Calculated properties

With GAM, we obtain for tetragonal CdSnTe2 (P4/mmm) a unit-cell volume (Z = 1) of 135.6 Å³.
Calculations on tetragonal Y2Co5P2 (P4/mmm) with r2SCAN meta-GGA yield a cell volume V (Z = 1) of 125.5 Å³ and a volume per atom of 13.94 Å³.
With DFT (PBE), we obtain for wurtzite cadmium telluride a unit cell volume (Z = 2) of 145.1 Å³ and a volume per atom of 36.28 Å³.
With rev-vdW-DF2, we obtain for cubic TiIr2Ga (Fm-3m) a cell volume of 232.0 Å³ and a number of atoms in the cell of 16.
With r2SCAN meta-GGA, we obtain for orthorhombic Na2La2Cu(BO3)3 (Amm2) a unit-cell volume (Z = 2) of 425.7 Å³ and a volume per atom of 12.52 Å³.
With PET-OMat-S (machine-learned potential), we obtain for rhombohedral B4AlNP4 (R3m) a cell volume (hexagonal axes, Z = 3) of 351.3 Å³.
Calculations on rhombohedral BaHfSe2 (R3m) with MACE-MPA-0 (machine-learned potential) yield a volume of the conventional unit cell (hexagonal axes) of 417.2 Å³ and a number of atoms in the cell of 12.
Calculations on cubic MgRuIrSn (F-43m) with DFT (PBEsol) yield a cell volume (16 atoms) of 246.5 Å³.
Calculations on triclinic Li3Ge4Br11 (P-1) with r2SCAN+rVV10 yield a volume of the conventional unit cell (Z = 2) of 994.0 Å³.
Calculations on cubic Ta3GaN (Pm-3m) with r2SCAN meta-GGA yield a unit cell volume (5 atoms) of 74.90 Å³ and a volume per atom of 14.98 Å³.
With r2SCAN+U, we obtain for triclinic Li5Mn3O8 (P1) a unit cell volume of 134.4 Å³ and a number of atoms in the cell of 16.
With DFT (PBE), we obtain for LaRuSi3 (I4mm) a unit cell volume (10 atoms) of 183.8 Å³.
With r2SCAN meta-GGA, we obtain for hexagonal HfPtAl (P63/mmc) a cell volume V of 102.4 Å³ and a number of formula units Z of 2.
Calculations on cubic CoPdNi4 (F-43m) with vdW-DF-cx yield a conventional cell volume of 276.3 Å³ and a number of formula units Z of 4.
Calculations on hexagonal SrIn2P2 (P63/mmc) with r2SCAN+rVV10 yield a unit-cell volume (10 atoms) of 260.5 Å³ and a volume per atom of 26.05 Å³.
With r2SCAN meta-GGA, we obtain for hexagonal Ta4GaAlC2 (P-6m2) a unit cell volume of 113.7 Å³ and a number of formula units Z of 1.
Calculations on orthorhombic SrY5In6 (Immm) with r2SCAN meta-GGA yield a volume of the conventional unit cell (Z = 2) of 656.6 Å³.
Calculations on Sc4YAl3N8 (R3m) with HSE06 hybrid DFT yield a conventional cell volume (hexagonal axes) of 505.4 Å³, a number of formula units Z of 3 and a volume per atom of 10.53 Å³.
With r2SCAN meta-GGA, we obtain for monoclinic Pr2MgNiO6 (P21/c) a conventional cell volume (Z = 2) of 225.0 Å³.
Calculations on rhombohedral InNbO3 (R3m) with r2SCAN+D3(BJ) yield a cell volume (hexagonal axes) of 202.9 Å³ and a number of atoms in the cell of 15.
Calculations on Fe2Pt3Co3 (P4mm) with DFT (PBEsol) yield a unit-cell volume (8 atoms) of 100.3 Å³.
With r2SCAN meta-GGA, we obtain for orthorhombic Ta2S5 (Cmmm) a unit cell volume of 344.2 Å³ and a number of atoms in the cell of 14.
With PET-OMat-S (machine-learned potential), we obtain for tetragonal Cs2LiSbI6 (P4/mmm) a unit cell volume (Z = 1) of 460.7 Å³.
Calculations on rhombohedral InScO2 (R-3m) with r2SCAN meta-GGA yield a unit cell volume (hexagonal axes, 12 atoms) of 183.0 Å³.